KAu (Pm-3m) by r2SCAN → Au 5d contribution to N(EF) in states per eV per Au atom 0.00
In3GaSe4 (Cm), sheet, 1 layer by r2SCAN+D3(BJ) → mean nearest-neighbour (NN) spacing 2.570 Å, out-of-plane distance between the outermost atoms 5.316 Å, lattice parameter a 3.945 Å, lattice constant b 6.848 Å
trigonal HfSSe5Zr2 (#156) by r2SCAN+D3(BJ) → average electron effective mass 0.55 m_e
Cd8Te7Se (F-43m), Li on Cd's site, site 16e at 0.62 0.62 0.62 by r2SCAN+rVV10 with HSE06 band edges → acceptor ionization energy (0/-1) 0.08 eV, acceptor level (0/-1) below Ec 1.32 eV